DFT results

## Cs4YbSn3Se9 [#146]
r²SCAN+rVV10 results
field gradient Vzz (Sn): 9.19 ×10²¹ V/m²
field gradient's asymmetry (Sn): 0.88

## Yb3Zn11 [#71]
r2SCAN meta-GGA results
remark: metallic, and in good metals electrons carry most of the heat
bulk over shear modulus: 1.98
longitudinal sound speed: 3.80 km/s
transverse sound speed: 2.09 km/s
mean sound speed: 2.33 km/s
Debye temperature: 267 K
minimum lattice thermal conductivity: 0.66 W/(m K)